First-principles data

Crystal & Symmetry & Method & Remark & Result \\
\hline
NiCaBN & P4/nmm & PBE & - & cell volume 95.15 Å³; number of atoms in the cell 8 \\
TaW4Sb & I4/mmm & r2SCAN & - & volume of the unit cell (Z = 4) 464.2 Å³ \\
Ga$_{4}$ZnCo$_{2}$Ge & P4$_{2}$/m & r²SCAN+rVV10 & - & cell volume V (Z = 2) 240.2 Å³ \\
Al$_{2}$Cu$_{3}$ & I4/mmm & r2SCAN & - & volume of the conventional unit cell (10 atoms) 125.5 Å³ \\
AcSBr & P4/nmm & vdW-DF2 & - & unit cell volume 206.4 Å³; number of formula units Z 2 \\
AlBiS$_{3}$ & R3c & PBEsol & - & conventional cell volume (hexagonal axes) 628.0 Å³; number of formula units Z 6; volume per atom 20.93 Å³ \\
NbIrZn & P-6m2 & PBEsol & - & unit-cell volume 44.81 Å³; number of formula units Z 1 \\
PtPdSi2 & P21/m & PBEsol & - & cell volume 117.8 Å³; number of formula units Z 2 \\
LaAsO$_{4}$ (lanthanum arsenate) & I4$_{1}$/amd & vdW-DF-cx & - & unit cell volume (24 atoms) 364.5 Å³; volume per atom 15.19 Å³ \\
PtSeBr & C2/m & rev-vdW-DF2 & doubtful: it relaxed to a cell whose proportions differ from the given one's by over 8% & unit cell volume (12 atoms) 302.2 Å³ \\
Pd3Tl2S2 & R-3m & r2SCAN & - & conventional cell volume (hexagonal axes, Z = 3) 427.6 Å³; volume per atom 20.36 Å³ \\
D023-ZrGa3 & I4/mmm & PET-MAD-S 1.6 (machine-learned potential) & - & cell volume V 273.4 Å³; number of formula units Z 4; volume per atom 17.09 Å³ \\
Ru$_{2}$CoMn$_{3}$As$_{3}$ & Amm2 & r2SCAN & - & volume of the conventional unit cell 255.4 Å³; number of formula units Z 2; volume per atom 14.19 Å³ \\
AgLaBaS$_{3}$ & Cmcm & PBEsol+D3(BJ) & - & unit cell volume (24 atoms) 578.4 Å³ \\
IrLa$_{2}$LiO$_{6}$ & P2$_{1}$/c & r2SCAN & - & volume of the conventional unit cell (Z = 2) 246.6 Å³ \\
Al$_{6}$Ni$_{3}$Co$_{2}$Ru & P2/m & PBEsol & - & unit cell volume 142.3 Å³; number of atoms in the cell 12; volume per atom 11.86 Å³ \\
cubic SrSnO3 & Pm-3m & r2SCAN & - & conventional cell volume 67.27 Å³; number of atoms in the cell 5 \\
FeSi (iron monosilicide) & P6/mmm & LDA & - & unit cell volume (Z = 3) 73.74 Å³; volume per atom 12.29 Å³ \\
NbCu$_{3}$SeTe$_{3}$ & R3m & PBEsol & - & volume of the unit cell (hexagonal axes) 585.5 Å³; number of formula units Z 3; volume per atom 24.40 Å³ \\
Ga$_{2}$Ag$_{3}$Ca & Cmmm & r²SCAN-L & - & volume of the conventional unit cell 237.4 Å³; number of atoms in the cell 12 \\
HfGe$_{2}$N$_{4}$ & R$\bar{3}$m & HSE06+D3 & - & cell volume (hexagonal axes, Z = 3) 242.1 Å³ \\
PbBr$_{2}$ (lead bromide) & P6$_{3}$mc & LDA & - & volume of the conventional unit cell (6 atoms) 195.8 Å³ \\
In$_{2}$SiO$_{5}$ & Pbcm & r2SCAN & - & cell volume V 463.4 Å³; number of formula units Z 4 \\
Mg3SeTe2 & C222 & PBE & - & unit cell volume (12 atoms) 336.8 Å³; volume per atom 28.07 Å³ \\
AgLiF$_{2}$ & P4/mmm & PBE & - & conventional cell volume (4 atoms) 48.92 Å³; volume per atom 12.23 Å³ \\
Ni3Ga4 & C2/m & PET-OMat-S (machine-learned potential) & - & volume of the unit cell (14 atoms) 204.6 Å³ \\
Ag$_{2}$CuLa$_{2}$ & Amm2 & r2SCAN & - & unit-cell volume 246.5 Å³; number of formula units Z 2 \\
Mn$_{2}$P (dimanganese phosphide) & P6$_{3}$/mmc & HSE06 & - & cell volume V 65.61 Å³; number of atoms in the cell 6 \\
ZnNb$_{3}$ & P4/nmm & r2SCAN & - & unit-cell volume 137.8 Å³; number of formula units Z 2 \\
Cd8TeSe4S3 & Cm & SevenNet-l3i5 (machine-learned potential) & - & conventional cell volume (32 atoms) 935.3 Å³; volume per atom 29.23 Å³ \\
NbTiGe & I4/mmm & r²SCAN+rVV10 & - & unit cell volume (Z = 4) 201.7 Å³; volume per atom 16.81 Å³ \\
Co3IrGe4 & Pm & r2SCAN & - & volume of the unit cell (Z = 1) 107.8 Å³ \\